First-principles data

DFT-r2SCAN run on Cu2BS3 in Cmc21 finished: reflectance trough wavelength = 660 nm, reflectivity at the bottom of the spectral dip = 5 %
DFT-r2SCAN run on Ga₂InZr₂ in #127 finished: unscreened intraband plasma energy = 2.70 eV, unscreened plasma energy (minimum over polarisation directions) = 2.22 eV, first (lowest) plasmon energy = 14.96 eV, solar absorptivity of the opaque material = 48 %, daylight transmission at 10 nm thickness = 22 %, hyperbolic bandwidth = 0.00 eV
DFT-r2SCAN run on Bi₂SnIn₉ in #123, biaxial ε_∥ = -1%, (001) plane finished: volume = 28 Å³/atom
r²SCAN with HSE06 band edges run on RhSbS3 in Pnma, Rh vacancy (remark: further charges may be stable) finished: zero-phonon line for hole capture in charge state -2 = 0.82 eV, relaxation energy for hole capture in charge state -2 = 0.20 eV, mean energy of the phonons coupled to hole capture by a centre of charge -2 = 13 meV, classical NMP hole-capture barrier (initial charge state -2) = 0.47 eV, emission peak energy for radiative hole capture in charge state -2 = 0.61 eV, luminescence band width at 300 K for capture of a hole by the defect with charge -2 = 0.24 eV
DFT-HSE06 run on CuRbC₂ in #123 finished: calculated E_g^dir = 3.11 eV, calculated energy gap including spin-orbit interaction = 2.93 eV
DFT-HSE06 run on MoHfSe₂Te₂ in #164 finished: calculated band gap = 0.0 eV
r²SCAN+U run on AgMnVCl6 in P-31c finished: conduction-band effective mass = 5.40 m₀
DFT-r2SCAN run on TbPd2Ge2 in I4/mmm finished: unscreened intraband plasma energy = 5.51 eV, unscreened plasma energy (minimum over polarisation directions) = 4.65 eV, first (lowest) plasmon energy = 14.92 eV, LSPR quality factor −ε′/ε″ (λ = 633 nm) = 0.43, solar absorptivity of the opaque material = 41 %, daylight transmission at 10 nm thickness = 46 %
DFT-r2SCAN run on 4H-silicon carbide in #186, defect pair of a Mg substitutional on Si and a Mg substitutional on Si (remark: Mg_Si–Mg_Si can rearrange into a lower defect) finished: trap level E_t − E_v (0/+) = 0.01 eV, trap level E_t − E_v (-/0) = 0.40 eV, trap level E_t − E_v (2-/-) = 0.73 eV, trap level E_t − E_v (3-/2-) = 1.21 eV
r²SCAN with HSE06 band edges run on BaZnBO₃F in #174, O-on-F antisite finished: trap level E_t − E_v (-/0) = 1.90 eV, trap depth E_c − E_t (-/0) = 3.57 eV
r²SCAN with HSE06 band edges run on CaZrGeO5 in P-1, La on Ca's site, in the growth that favours it most finished: defect formation energy E^f for a mid-gap Fermi level = -0.46 eV
r²SCAN+rVV10 run on orthorhombic AlInN₂(010) [wurtzite (10-10)]/rhombohedral NaBiO₃(0001) finished: ideal work of separation = 1.05 J m-2, closest atomic contact across the interface = 2.11 angstrom, interface dipole barrier = 1.22 eV